Calculated properties

Formula  Space group  Functional  Result
monoclinic silicon monotelluride  No. 5  vdW-DF3-opt2  unit cell volume (Z = 4) 244.3 Å³
tetragonal Ag1 Au2 Zn1  No. 99  DFT (r2SCAN)  conventional cell volume 66.11 Å³; number of formula units Z 1
triclinic Cu1 O7 S2  No. 2  SevenNet-l3i5 (machine-learned potential)  unit cell volume (20 atoms) 291.0 Å³; volume per atom 14.55 Å³
ScTe3  Cmcm  rev-vdW-DF2  volume of the conventional unit cell 448.0 Å³; number of atoms in the cell 16
Zr2AlSb2  Immm  r2SCAN+rVV10  conventional cell volume (10 atoms) 221.7 Å³; volume per atom 22.17 Å³
orthorhombic Cd1 Cu2 S2 Si1 Te2  No. 42  r2SCAN+rVV10  conventional cell volume (Z = 4) 734.7 Å³; volume per atom 22.96 Å³
monoclinic Fe1 Nb2 S6  No. 9  r2SCAN+rVV10  cell volume V (36 atoms) 667.6 Å³
rhombohedral Co1 Pd1  No. 166  DFT (PBE)  unit cell volume (hexagonal axes, 6 atoms) 80.28 Å³